DFT results

* intermetallic Nb3Ni (Cmmm): r2SCAN E above hull 66 meV/atom, cohesive energy Ec 6.05 eV atom⁻¹, total DOS at the Fermi energy 0.81 per eV per atom, bare electronic specific heat coefficient γ 7.60 mJ/(mol K²), crystal density 8.72 g/cm³
* cobalt zinc germanide Co2ZnGe2 (P-3m1): PBEsol+DMFT electronic specific heat coefficient 10.250 mJ/(mol K²)
* GeSe2Y4 (Cmcm): r2SCAN+rVV10 E above hull 90 meV/atom, cohesive energy Ec 5.32 eV atom⁻¹, total DOS at the Fermi energy 0.50 per eV per atom, bare electronic specific heat coefficient γ 8.26 mJ/(mol K²), crystal density 5.47 g/cm³
* intermetallic Y4Ni3Pd (Pmm2): r2SCAN E above hull 15 meV/atom, cohesive energy Ec 4.81 eV atom⁻¹, total DOS at the Fermi energy 0.69 per eV per atom, bare electronic specific heat coefficient γ 13.04 mJ/(mol K²), crystal density 6.42 g/cm³
* palladium gallium germanide Pd8Ga2Ge (C2/m): r2SCAN E above hull 31 meV/atom, cohesive energy Ec 4.34 eV atom⁻¹, total DOS at the Fermi energy 0.34 per eV per atom, bare electronic specific heat coefficient γ 8.9 mJ/(mol K²), crystal density 10.59 g/cm³
* dysprosium gallium oxide Dy3GaO6 (Cmc2_1): a learned potential, harmonic, at constant volume, without any electrons' part, on a structure that the potential relaxed and DFT didn't harmonic heat capacity at 298 K by a learned potential 199 J/(mol K)
* holmium selenide Ho2Se3 (Fddd): r2SCAN+rVV10 CV at 50 K 50.0 J/(mol K), CV at 100 K 93.0 J/(mol K), CV at 200 K 115.5 J/(mol K), CV at 298 K 120.5 J/(mol K), CV at 600 K 123.5 J/(mol K), CV at 1000 K 124.5 J/(mol K)
* TiVPtS6 (Cm), on the lattice of TiVPtSe6: PBEsol+DMFT electronic specific heat coefficient 47.295 mJ/(mol K²)
* S3Se3VW2 (Cm), +1.5% equibiaxial strain in (100): PBEsol+DMFT electronic specific heat coefficient 12.591 mJ/(mol K²)
* γ′-Co3Ti, -3% equibiaxial strain in (110): PBEsol+DMFT electronic specific heat coefficient 19.868 mJ/(mol K²)
* Cu4Al with Pt on 2 of 16 Cu sites and Pb on 1 of 4 Al sites: r2SCAN (remark: it fails the test of stability) ΔV/V on formation from the elements -2.32 %, ΔHf -0.108 eV/atom, energy relative to competing phases 0.17 eV/atom
* rhenium platinum molybdenum sulfide RePtMo2S8 (P-6m2): PBEsol+DMFT electronic specific heat coefficient 18.86 mJ/(mol K²)
* titanium vanadium oxide TiVO4 (C222_1): PBEsol+DMFT electronic specific heat coefficient 97.32 mJ/(mol K²)
* Y3Co4Ni2 (P-6m2): r2SCAN E above hull 75 meV/atom, cohesive energy Ec 4.66 eV atom⁻¹, total DOS at the Fermi energy 0.67 per eV per atom, bare electronic specific heat coefficient γ 14.31 mJ/(mol K²), crystal density 6.55 g/cm³
* PtPd (P-6m2): r2SCAN min. optical phonon freq. at Γ (imag. as negative) 39.20 cm-1, linear CTE α_avg (300 K) 10.92 ppm/°C, linear thermal expansion coefficient perpendicular to the c axis at 300 K 11.07 ppm/°C, linear thermal expansion coefficient parallel to the c axis at 300 K 10.64 ppm/°C, overall Grueneisen parameter (T = 300 K) 2.660, Cp at 300 K 52.06 J/(mol K)
* intermetallic HfTiAg2 (P4mm): PBEsol+DMFT electronic specific heat coefficient 6.068 mJ/(mol K²)
* C3N2Zr6 (C2/m): r2SCAN E above hull 0.0 meV/atom, cohesive energy Ec 7.41 eV atom⁻¹, total DOS at the Fermi energy 0.30 per eV per atom, bare electronic specific heat coefficient γ 7.7 mJ/(mol K²), crystal density 6.65 g/cm³
* intermetallic TiRuIrIn (F-43m): r2SCAN E above hull 0.0 meV/atom, cohesive energy Ec 5.75 eV atom⁻¹, total DOS at the Fermi energy 0.06 per eV per atom, bare electronic specific heat coefficient γ 0.60 mJ/(mol K²), crystal density 12.23 g/cm³, ΔEf with SOC -0.619 eV atom⁻¹
* intermetallic SrSc4In5 (P4/mmm): r2SCAN E above hull 54 meV/atom, cohesive energy Ec 3.49 eV atom⁻¹, total DOS at the Fermi energy 0.63 per eV per atom, bare electronic specific heat coefficient γ 14.9 mJ/(mol K²), crystal density 5.76 g/cm³
* calcium cobalt boride Ca3Co8B6 (Fmmm): r2SCAN E above hull 43 meV/atom, cohesive energy Ec 5.04 eV atom⁻¹, total DOS at the Fermi energy 0.36 per eV per atom, bare electronic specific heat coefficient γ 14.4 mJ/(mol K²), crystal density 5.85 g/cm³
* CuAu8In2 (Immm): r2SCAN E above hull 14 meV/atom, cohesive energy Ec 3.38 eV atom⁻¹, total DOS at the Fermi energy 0.31 per eV per atom, bare electronic specific heat coefficient γ 8.0 mJ/(mol K²), crystal density 15.26 g/cm³, ΔEf with SOC -0.106 eV atom⁻¹
* barium manganese phosphide BaMnP (P4/nmm): PBEsol+DMFT electronic specific heat coefficient 31.41 mJ/(mol K²)
* intermetallic HfSn3 (Cmmm): PET-MAD, harmonic, at constant volume, on a structure that the potential relaxed and DFT didn't harmonic heat capacity at 298 K by a learned potential 97.2 J/(mol K)
* AgSe3Sn2Te (R-3m): r2SCAN+rVV10 E above hull 63 meV/atom, cohesive energy Ec 3.25 eV atom⁻¹, total DOS at the Fermi energy 0.42 per eV per atom, bare electronic specific heat coefficient γ 7.00 mJ/(mol K²), crystal density 6.11 g/cm³, ΔEf with SOC -0.283 eV atom⁻¹